crystal; space group; method; result
NdSI; R-3m; r²SCAN+rVV10; unit cell volume (hexagonal axes, Z = 6) 607.3 Å³
PdGeBi; C2/m; GGA-PBEsol; unit cell volume (12 atoms) 262.0 Å³
BaSiO2S; P212121, no. 19; r²SCAN+rVV10; "volume of the unit cell 402.4 Å³; number of atoms in the cell 20"
In2AuCoLi4; R3m, no. 160; MACE-MPA-0 (machine-learned potential); volume of the conventional unit cell (hexagonal axes, Z = 3) 391.6 Å³